Calculated properties

crystal & space group & method & result \\
\hline
BaBe2Si2O7 & Pmn21 & DFT (r2SCAN) & unit cell volume (Z = 2) 268.1 Å³ \\
HfSi$_{8}$Zr$_{3}$ & Pmm2 & DFT (r2SCAN) & volume of the unit cell 199.3 Å³; number of formula units Z 1; volume per atom 16.61 Å³ \\
cubic O$_{7}$V$_{2}$Zr & Pa$\bar{3}$ & DFT (r2SCAN) & volume of the unit cell 708.4 Å³; number of formula units Z 4 \\
Cr$_{4}$O$_{12}$Rb$_{3}$ & R3 & r2SCAN+rVV10 & unit cell volume (hexagonal axes, 57 atoms) 904.0 Å³; volume per atom 15.86 Å³ \\
Fe$_{2}$MnS$_{4}$ & C2/m & SevenNet-0 (machine-learned potential) & volume of the unit cell (Z = 2) 168.0 Å³ \\
Ga$_{2}$Ru & Fddd & DFT-PBEsol & cell volume (24 atoms) 333.2 Å³ \\
Ba$_{3}$O$_{19}$V$_{6}$ & P1 & DFT (r2SCAN) & volume of the conventional unit cell 855.7 Å³; number of formula units Z 2 \\
CaH$_{6}$RuSr & F$\bar{4}$3m & SevenNet-0 (machine-learned potential) & conventional cell volume (36 atoms) 413.5 Å³ \\
Hg$_{5}$PbSe$_{6}$ & P3m1 & MACE-MPA-0 (machine-learned potential) & unit cell volume (Z = 1) 391.2 Å³ \\
RhTeY & F$\bar{4}$3m & PET-MAD-S 1.6 (machine-learned potential) & unit cell volume 275.5 Å³; number of formula units Z 4; volume per atom 22.95 Å³ \\
HfIr & P4/mmm & DFT-PBEsol & unit-cell volume (Z = 1) 33.76 Å³ \\
LiNbSe$_{3}$ & R$\bar{3}$ & DFT-PBEsol & cell volume V (hexagonal axes) 642.5 Å³; number of atoms in the cell 30 \\
Fe$_{2}$Hf$_{3}$In & P4/mmm & DFT (r2SCAN) & cell volume (Z = 1) 104.8 Å³; volume per atom 17.46 Å³ \\
Mg$_{3}$O$_{5}$Se & R$\bar{3}$m & r2SCAN+rVV10 & volume of the unit cell (hexagonal axes, 54 atoms) 739.8 Å³; volume per atom 13.70 Å³ \\
Sc2TaVO8 & I-4 & DFT (r2SCAN) & unit cell volume (Z = 2) 256.5 Å³ \\
C$_{2}$SiTa & P3m1 & DFT-PBE & volume of the unit cell 49.96 Å³; number of formula units Z 1 \\
CGe$_{4}$Si$_{7}$ & Pm & DFT-PBEsol & conventional cell volume 227.4 Å³; number of atoms in the cell 12 \\
SSc$_{2}$Se$_{3}$Zn & P1 & PET-OMat-S (machine-learned potential) & volume of the unit cell 195.5 Å³; number of formula units Z 1 \\
CsNaSe & P4/nmm & r2SCAN+rVV10 & cell volume V (Z = 2) 196.6 Å³ \\
CaSiF6 & Fm-3m & r2SCAN-L & unit-cell volume 486.4 Å³; number of formula units Z 4; volume per atom 15.20 Å³ \\
Au$_{2}$Ba$_{2}$Sn & Immm & PET-OMat-S (machine-learned potential) & cell volume (10 atoms) 314.0 Å³ \\
BaO$_{6}$SSe & R3 & optB88-vdW & unit cell volume (hexagonal axes, 27 atoms) 557.4 Å³ \\
GeSi & R$\bar{3}$m & DFT-PBE & unit cell volume (hexagonal axes, 12 atoms) 263.2 Å³ \\
Ge$_{2}$SeTe & Pmn2$_{1}$ & vdW-DF3-opt1 & conventional cell volume (8 atoms) 201.2 Å³ \\
MgSnZn & F$\bar{4}$3m & DFT (LDA) & unit-cell volume 246.5 Å³; number of atoms in the cell 12; volume per atom 20.54 Å³ \\
Fe$_{3}$Si & Fm$\bar{3}$m & DFT (r2SCAN) & conventional cell volume 178.0 Å³; number of atoms in the cell 16 \\
AsMnNa & P4/nmm & r2SCANh & unit-cell volume 125.8 Å³; number of formula units Z 2; volume per atom 20.96 Å³ \\
HSbSr & R3m & WC & unit cell volume (hexagonal axes, 9 atoms) 226.6 Å³ \\
Al$_{5}$Pt & P$\bar{3}$m1 & DFT (LDA) & cell volume V (Z = 1) 92.66 Å³ \\
WP & P-6m2 & optB88-vdW & volume of the unit cell 29.85 Å³; number of atoms in the cell 2 \\
rutile O$_{2}$Sn & P4$_{2}$/mnm & rigid-ion Morse (force field) & volume of the unit cell 71.80 Å³; number of formula units Z 2; volume per atom 11.97 Å³ \\
rock-salt PSn & Fm$\bar{3}$m & DFT (LDA) & conventional cell volume (Z = 4) 164.5 Å³ \\